Compound; Space group; System; Theory; Result
LiMnAu2; Fm-3m, No. 225; spin-parallel state; LDA; calculated E_g 0.0 eV
La2ZnO4; C2/m; (001) surface, ending in O over La, from the bulk band edges; HSE06; surface IP 6.4 eV
BaLaZrN3; P2_1/m, No. 11; -; r2SCAN; "maximum phonon frequency 684 cm-1; ω_LO,max at Γ 658 cm-1; phonon band centre 261 cm-1; Debye temperature from the first moment of the phonon density of states 500 K; maximum phonon gap width Δω_max 0 cm-1; vibrational zero-point energy 48.5 meV/atom"
Sc2In3YN6; P3m1; -; PBEsol; "Voigt–Reuss–Hill shear modulus 107.4 GPa; isotropic Young's modulus in the Voigt–Reuss–Hill (VRH) scheme 270.4 GPa; stiffness matrix element C11 359.2 GPa; stiffness matrix element C12 112.5 GPa; stiffness matrix element C13 99.02 GPa"
Tl4SeClF; P2_1/m, No. 11; -; r²SCAN+rVV10; volume 28 Å³/atom
SnTe5; C2/m, No. 12; -; r²SCAN+rVV10; "plasma frequency ω_p 1.69 eV; rms band velocity at the Fermi level 4.14 ×10⁵ m/s; interconnect figure of merit ρλ 75.5 ×10⁻¹⁶ Ω m²; minimum unscreened plasma frequency 1.57 eV; largest principal value of ω_p 1.79 eV; figure of merit ρλ along the optimal transport axis 62.7 ×10⁻¹⁶ Ω m²"
TlMo3O8; C2/m; -; r²SCAN+U; "mean atoms-in-molecules (AIM) charge on Tl 0.88 e; mean atoms-in-molecules (AIM) charge on Mo 2.55 e; mean atoms-in-molecules (AIM) charge on O -1.07 e"
RbKAuAs; Amm2; -; HSE06; calculated E_g 1.5 eV